Computed values

AgTaO3 (space group R3c)
functional: r2SCAN
NLO coefficient d_powder: 2.56 pm/V
maximum second-order NLO coefficient d for co-polarized fundamental and SH waves: 4.38 pm/V
Miller's delta: 0.022 pm/V

trigonal lithium magnesium aluminum hydride (LiMgAlH6) (space group #150)
functional: r2SCAN
NLO coefficient d_powder: 0.33 pm/V
maximum second-order NLO coefficient d for co-polarized fundamental and SH waves: 0.47 pm/V
Miller's delta: 0.016 pm/V

Sr2ZnSnO5 (space group Cmc21)
functional: r2SCAN
NLO coefficient d_powder: 0.54 pm/V
maximum second-order NLO coefficient d for co-polarized fundamental and SH waves: 0.79 pm/V
Miller's delta: 0.023 pm/V

Pb5ZrTi4O15 (space group Cmm2)
functional: r2SCAN
NLO coefficient d_powder: 15.6 pm/V
maximum second-order NLO coefficient d for co-polarized fundamental and SH waves: 18.5 pm/V
Miller's delta: 0.131 pm/V

Pb4SeBr6 (space group Imm2)
functional: r2SCAN
NLO coefficient d_powder: 5.47 pm/V
maximum second-order NLO coefficient d for co-polarized fundamental and SH waves: 9.33 pm/V
Miller's delta: 0.040 pm/V

rhombohedral zinc scandium gallium oxide (ZnScGaO4) (space group #160)
functional: r2SCAN
NLO coefficient d_powder: 0.92 pm/V
maximum second-order NLO coefficient d for co-polarized fundamental and SH waves: 1.13 pm/V
Miller's delta: 0.033 pm/V

Ca4Al6O12Te (space group I-43m)
functional: r2SCAN
NLO coefficient d_powder: 0.67 pm/V
maximum second-order NLO coefficient d for co-polarized fundamental and SH waves: 0.92 pm/V
refractive index n: 1.697
Miller's delta: 0.101 pm/V

Ge3Si13 (space group P1)
functional: r2SCAN
NLO coefficient d_powder: 0.50 pm/V
maximum second-order NLO coefficient d for co-polarized fundamental and SH waves: 1.04 pm/V
Miller's delta: 0.000 pm/V

rhombohedral O12P3SbTi (space group #161)
functional: r2SCAN
NLO coefficient d_powder: 1.88 pm/V
maximum second-order NLO coefficient d for co-polarized fundamental and SH waves: 2.78 pm/V
Miller's delta: 0.205 pm/V

La2MgO2Se2 (space group P-4m2)
functional: r2SCAN
NLO coefficient d_powder: 1.36 pm/V
maximum second-order NLO coefficient d for co-polarized fundamental and SH waves: 1.85 pm/V
Miller's delta: 0.018 pm/V

plumboselite (O5Pb3Se)
functional: r2SCAN
NLO coefficient d_powder: 5.54 pm/V
maximum second-order NLO coefficient d for co-polarized fundamental and SH waves: 9.11 pm/V
Miller's delta: 0.084 pm/V

cubic OS3Zn4 (space group #215)
functional: r2SCAN
NLO coefficient d_powder: 0.78 pm/V
maximum second-order NLO coefficient d for co-polarized fundamental and SH waves: 1.07 pm/V
refractive index n: 2.32
Miller's delta: 0.009 pm/V

orthorhombic barium phosphide (BaP10) (space group #36)
functional: r2SCAN
NLO coefficient d_powder: 14.9 pm/V
maximum second-order NLO coefficient d for co-polarized fundamental and SH waves: 29.6 pm/V
Miller's delta: 0.032 pm/V

orthorhombic GeHgSe (space group #31)
functional: r2SCAN
NLO coefficient d_powder: 28.8 pm/V
maximum second-order NLO coefficient d for co-polarized fundamental and SH waves: 62.2 pm/V
Miller's delta: 0.014 pm/V

rhombohedral B7FMg3O13 (space group #161)
functional: r2SCAN
NLO coefficient d_powder: 0.45 pm/V
maximum second-order NLO coefficient d for co-polarized fundamental and SH waves: 0.83 pm/V
Miller's delta: 0.116 pm/V

orthorhombic B7Li5O14Rb2 (space group #40)
functional: r2SCAN
NLO coefficient d_powder: 0.41 pm/V
maximum second-order NLO coefficient d for co-polarized fundamental and SH waves: 0.58 pm/V
Miller's delta: 0.134 pm/V

tetragonal zinc indium gallium selenide (ZnInGaSe4) (space group #82)
functional: r2SCAN
NLO coefficient d_powder: 32.7 pm/V
maximum second-order NLO coefficient d for co-polarized fundamental and SH waves: 44.7 pm/V
Miller's delta: 0.157 pm/V

orthorhombic CdTiO3 (cadmium titanate) (space group #26)
functional: r2SCAN
NLO coefficient d_powder: 12.3 pm/V
maximum second-order NLO coefficient d for co-polarized fundamental and SH waves: 19.4 pm/V
Miller's delta: 0.088 pm/V

monoclinic ordered RuSe0.5S1.5 (space group #4)
functional: r2SCAN
NLO coefficient d_powder: 7.10 pm/V
maximum second-order NLO coefficient d for co-polarized fundamental and SH waves: 12.0 pm/V
Miller's delta: 0.003 pm/V

tetragonal ordered Sr0.5Ca0.5GeN2 (space group #82)
functional: r2SCAN
NLO coefficient d_powder: 8.14 pm/V
maximum second-order NLO coefficient d for co-polarized fundamental and SH waves: 11.1 pm/V
Miller's delta: 0.106 pm/V

orthorhombic barium lutetium oxide (Ba2Lu2O5) (space group #46)
functional: r2SCAN
NLO coefficient d_powder: 1.69 pm/V
maximum second-order NLO coefficient d for co-polarized fundamental and SH waves: 3.03 pm/V
Miller's delta: 0.078 pm/V

hexagonal WO3 (tungsten trioxide) (space group #185)
functional: r2SCAN
NLO coefficient d_powder: 12.6 pm/V
maximum second-order NLO coefficient d for co-polarized fundamental and SH waves: 28.0 pm/V
Miller's delta: 0.242 pm/V

Ba2As6O11 (space group P1)
functional: r2SCAN
NLO coefficient d_powder: 1.43 pm/V
maximum second-order NLO coefficient d for co-polarized fundamental and SH waves: 3.22 pm/V
Miller's delta: 0.077 pm/V

rhombohedral InO6SbZn2 (space group #146)
functional: r2SCAN
NLO coefficient d_powder: 1.74 pm/V
maximum second-order NLO coefficient d for co-polarized fundamental and SH waves: 2.64 pm/V
Miller's delta: 0.049 pm/V

sulvanite-type copper tantalum selenide (space group #215)
functional: r2SCAN
NLO coefficient d_powder: 7.35 pm/V
maximum second-order NLO coefficient d for co-polarized fundamental and SH waves: 10.0 pm/V
refractive index n: 2.562
Miller's delta: 0.043 pm/V

β-NaFeO2-type lithium thiogallate
functional: r2SCAN
NLO coefficient d_powder: 4.83 pm/V
maximum second-order NLO coefficient d for co-polarized fundamental and SH waves: 9.48 pm/V
Miller's delta: 0.109 pm/V